Computed values

lanthanum indium sulfide (LaInS2) (R-3m, No. 166) by PET-MAD-S 1.6 (machine-learned potential) => minimum optical phonon frequency ω_min at the Γ point (imaginary modes negative) -63.71 1/cm
indium aluminum nitride (InAl2N3) (P3m1, No. 156) by r2SCAN meta-GGA => minimum optical phonon frequency ω_min at the Γ point (imaginary modes negative) 112.0 1/cm, κl,avg (300 K) 82.39 W/(m·K), κph(300 K) perpendicular to the c axis 101.5 W/(m·K), phonon thermal conductivity along the c-axis at room temperature 44.15 W/(m·K), mean phonon thermal conductivity κph at room temperature, excluding phonon-isotope scattering 82.90 W/(m·K)
Cd3Zn3Se5Te (P3m1, No. 156) by PET-MAD-S 1.6 (machine-learned potential) => minimum optical phonon frequency ω_min at the Γ point (imaginary modes negative) 23.69 1/cm
intermetallic HfZrCoNi (Amm2, No. 38), under biaxial strain of +2% in the (001) plane by r2SCAN meta-GGA => minimum optical phonon frequency ω_min at the Γ point (imaginary modes negative) 111.1 1/cm
SrMgAsCl (R3m, No. 160) by PET-OMat-S (machine-learned potential) => minimum optical phonon frequency ω_min at the Γ point (imaginary modes negative) 87.64 1/cm
ordered Sc0.6Al0.4N (R-3m, No. 166), under biaxial strain of +1% in the (0001) plane by r2SCAN meta-GGA => minimum optical phonon frequency ω_min at the Γ point (imaginary modes negative) 121.7 1/cm
BSH (P2_1/m, No. 11), using the BSF cell parameters by HSE06+D3 => minimum optical phonon frequency ω_min at the Γ point (imaginary modes negative) 54.53 1/cm
intermetallic BaMgAl (I4/mmm, No. 139), +1% uniaxial deformation along [110] by PET-OMAD-S (machine-learned potential) => minimum optical phonon frequency ω_min at the Γ point (imaginary modes negative) 64.13 1/cm
Ba2Zn2AsSbF2 (P4mm, No. 99) by DFT-LDA (remark: doubtful: the smearing may have much effect on the result) => minimum optical phonon frequency ω_min at the Γ point (imaginary modes negative) 45.20 1/cm
Na2GeTeO6 (R-3, No. 148) by r2SCAN meta-GGA => minimum optical phonon frequency ω_min at the Γ point (imaginary modes negative) 92.20 1/cm
MgBeGe2P4 (I-4, No. 82) by PET-OMat-S (machine-learned potential) => minimum optical phonon frequency ω_min at the Γ point (imaginary modes negative) 115.8 1/cm
SO2 (Aea2), at 2 GPa by DFT-LDA => minimum optical phonon frequency ω_min at the Γ point (imaginary modes negative) 84.77 1/cm
Y2OSeF2 (R-3m, No. 166) by SevenNet-l3i5 (machine-learned potential) => minimum optical phonon frequency ω_min at the Γ point (imaginary modes negative) 61.07 1/cm
barium calcium tungsten oxide (Ba2CaWO6) (Fm-3m, No. 225) by HSE06 hybrid DFT => minimum optical phonon frequency ω_min at the Γ point (imaginary modes negative) -85.85 1/cm
intermetallic V2Al (I4/mmm, No. 139) by HSE06 hybrid DFT => minimum optical phonon frequency ω_min at the Γ point (imaginary modes negative) 284.4 1/cm
lithium magnesium titanium selenide (Li2MgTiSe4) (I-4, No. 82) by SevenNet-l3i5 (machine-learned potential) => minimum optical phonon frequency ω_min at the Γ point (imaginary modes negative) 56.72 1/cm
barium zinc oxide (BaZnO2) (P3_121, No. 152) by r2SCAN+D3(BJ) => minimum optical phonon frequency ω_min at the Γ point (imaginary modes negative) 77.24 1/cm, mean high-frequency relative permittivity 3.880, long-wavelength index of refraction (isotropic average) 1.970, refractive index difference ne − no 0.011
As2Se3 (C2/m), +3% uniaxial strain along [100], other dimensions held by HSE06+D3(BJ) => minimum optical phonon frequency ω_min at the Γ point (imaginary modes negative) 52.08 1/cm
VFeCoGa (F-43m) by SevenNet-l3i5 (machine-learned potential) => minimum optical phonon frequency ω_min at the Γ point (imaginary modes negative) 124.9 1/cm
tin oxide (Sn2O3) (R-3, No. 148), under biaxial strain of -1.2% in the (0001) plane by DFT-LDA (remark: doubtful: it relaxed to a cell whose proportions differ from the given one's by over 8%) => minimum optical phonon frequency ω_min at the Γ point (imaginary modes negative) 110.9 1/cm
lanthanum cobalt hydride (LaCoH6) (R-3m, No. 166) by DFT (PBEsol) => minimum optical phonon frequency ω_min at the Γ point (imaginary modes negative) 103.7 1/cm, mean high-frequency relative permittivity 8.514, long-wavelength index of refraction (isotropic average) 2.918, refractive index difference ne − no 0.058
Sc3PS2 (Immm, No. 71) by SevenNet-l3i5 (machine-learned potential) => minimum optical phonon frequency ω_min at the Γ point (imaginary modes negative) 135.2 1/cm
ordered Si0.5Ge0.125Sn0.375 (Cm, No. 8), -3% strain along [100], no Poisson relaxation by r2SCAN meta-GGA => minimum optical phonon frequency ω_min at the Γ point (imaginary modes negative) 58.58 1/cm
Ba2BiNbO6 (C2/m) by MACE-MPA-0+D3(BJ) (machine-learned potential) => minimum optical phonon frequency ω_min at the Γ point (imaginary modes negative) 47.83 1/cm